First-principles data

When Ag-doped Cu9Al4 (Ag on 18/36 Cu sites) is calculated with r²SCAN, the relative volume of formation is -2.51 %, the formation enthalpy is -0.115 eV/atom and the energy relative to competing phases is 0.040 eV/atom.

When Au5Sn is calculated with r²SCAN, the relative volume of formation is -4.27 %, the formation enthalpy is -16.14 kJ/mol and the energy relative to competing phases is 21.06 kJ/mol.

When Ag-doped Cu3Al (Ag on 4/18 Cu sites) is calculated with r²SCAN (remark: it fails the test of stability), the relative volume of formation is -3.22 %, the formation enthalpy is -0.121 eV/atom and the energy relative to competing phases is 0.067 eV/atom.

We ran r²SCAN on Pt5Al3 with 6 of 20 Pt atoms replaced by Fe and 5 of 12 Al atoms by Zn (remark: it fails the test of stability) and found that its relative volume of formation is -3.94 %, its formation enthalpy is -0.617 eV/atom and its energy relative to competing phases is 0.11 eV/atom.

When Au-doped AgIn (Au on 1/10 Ag sites) is calculated with r²SCAN (remark: it fails the test of stability), the relative volume of formation is -4.50 %, the formation enthalpy is -0.0105 eV/atom and the energy relative to competing phases is 0.079 eV/atom.

When Zn-doped PtAl (Zn on 5/12 Al sites) is calculated with r²SCAN, the relative volume of formation is -4.83 %, the formation enthalpy is -0.8652 eV/atom and the energy relative to competing phases is 0.0460 eV/atom.

When NiSn with 5 of 10 Ni atoms replaced by Cu and 5 of 10 Sn atoms by Sb is calculated with r²SCAN, the relative volume of formation is -11.65 %, the formation enthalpy is -0.1649 eV/atom and the energy relative to competing phases is -0.0107 eV/atom.

When Ni3Sn with In on 2 of 6 Sn sites is calculated with r²SCAN, the relative volume of formation is -14.47 %, the formation enthalpy is -0.1271 eV/atom and the energy relative to competing phases is 0.0208 eV/atom.

When the Pd5Ga3 phase is calculated with r²SCAN, the relative volume of formation is -11.9 %, the formation enthalpy is -496.8 kJ/mol, the energy relative to competing phases is 10.4 kJ/mol, the tensile modulus is 119 GPa, the incompressibility is 162 GPa and the shear modulus G is 43 GPa.

When CuAl with Pt on 1 of 10 Cu sites is calculated with r²SCAN, the relative volume of formation is 0.408 %, the formation enthalpy is -0.333 eV/atom and the energy relative to competing phases is 0.013 eV/atom.

When Ag-doped Cu3Sn (Ag on 6/30 Cu sites) is calculated with r²SCAN, the relative volume of formation is -7.83 %, the formation enthalpy is 0.0238 eV/atom and the energy relative to competing phases is 0.050 eV/atom.

When CuGa2 with Fe on 1 of 7 Cu sites and Bi on 3 of 14 Ga sites is calculated with r²SCAN (remark: it fails the test of stability), the relative volume of formation is -7.46 %, the formation enthalpy is 0.0478 eV/atom and the energy relative to competing phases is 0.12 eV/atom.

We ran r²SCAN on the Au8Al3 phase and found that its relative volume of formation is -1.98 %, its formation enthalpy is -288.6 kJ/mol, its energy relative to competing phases is -2.1 kJ/mol, its tensile modulus is 98.100 GPa, its incompressibility is 143.0 GPa and its shear modulus G is 35.4 GPa.

We ran r²SCAN on Bi-doped Au8Al3 (Bi on 4/12 Al sites) (remark: it fails the test of stability) and found that its relative volume of formation is -2.80 %, its formation enthalpy is -0.135 eV/atom and its energy relative to competing phases is 0.059 eV/atom.

When Ag2Ga with 9 of 18 Ag atoms replaced by Fe and 1 of 9 Ga atoms by Zn is calculated with r²SCAN (remark: it fails the test of stability), the relative volume of formation is -7.05 %, the formation enthalpy is 0.0723 eV/atom and the energy relative to competing phases is 0.15 eV/atom.

We ran r²SCAN on the Ni3In7 phase and found that its relative volume of formation is -10.2 %, its formation enthalpy is -176 kJ/mol, its energy relative to competing phases is -15 kJ/mol, its tensile modulus is 129 GPa, its incompressibility is 88 GPa and its shear modulus G is 52 GPa.

We ran r²SCAN on Bi-doped Cu10Sn3 (Bi on 2/6 Sn sites) (remark: it fails the test of stability) and found that its relative volume of formation is -9.36 %, its formation enthalpy is 0.0860 eV/atom and its energy relative to competing phases is 0.1020 eV/atom.

We ran r²SCAN on the Pt3In2 phase and found that its relative volume of formation is -4.19 %, its formation enthalpy is -281.0 kJ/mol, its energy relative to competing phases is -29.0 kJ/mol, its tensile modulus is 166 GPa, its incompressibility is 144 GPa and its shear modulus G is 64 GPa.

We ran r²SCAN on In-doped Cu9Al4 (In on 8/16 Al sites) and found that its relative volume of formation is -7.01 %, its formation enthalpy is -0.123 eV/atom and its energy relative to competing phases is 0.013 eV/atom.

We ran r²SCAN on PtAl with 4 of 12 Pt atoms replaced by Pd and 5 of 12 Al atoms by Ga and found that its relative volume of formation is -10.0 %, its formation enthalpy is -0.915 eV/atom and its energy relative to competing phases is 0.0097 eV/atom.

When Cu3Sn with 6 of 30 Cu atoms replaced by Pt and 2 of 10 Sn atoms by Pb is calculated with r²SCAN (remark: it fails the test of stability), the relative volume of formation is -8.46 %, the formation enthalpy is -0.0967 eV/atom and the energy relative to competing phases is 0.11 eV/atom.

We ran r²SCAN on Fe-doped PdSn (Fe on 6/12 Pd sites) (remark: it fails the test of stability) and found that its relative volume of formation is -9.21 %, its formation enthalpy is -0.1470 eV/atom and its energy relative to competing phases is 0.1677 eV/atom.